DFT results

Q: What does r2SCAN meta-GGA give for F₆MoZn (I4/mmm, no. 139) (remark: another spin order may be lower)?
A: The total magnetic moment is 2.0 μB/formula unit.

Task: estimate the HSE03 result for C₆Si₅V (P3m1, no. 156) (remark: another spin order may be lower).
Answer: total magnetic moment 1.00 μB/formula unit

Q: What does r2SCAN+rVV10 give for O₄Se₃Sm₄ (Amm2, no. 38) (remark: 4f moments left out)?
A: The total magnetic moment is 0.00 μB/formula unit.

Q: What does PBE+U give for F₁₅Mn₄ (C2, no. 5) (remark: the magnetic order is undecided)?
A: The total magnetic moment is 13.00 μB/formula unit.